{"compound": "Ti₃PbBaO₈", "space_group": "Cm", "method": "DFT-HSE06", "remark": "doubtful: the cell and its end members may not have kept one structure", "mixing energy relative to Pb₂Ti₃O₈ and Ba₂Ti₃O₈ in the C2/m structure [meV atom⁻¹]": -13.35}